Simulation summary

At the r2SCAN+U level, K2CaCu6O2(AsO4)4 in C2, monoclinic shows a magnetization M of 0.1 Bohr magnetons per atom.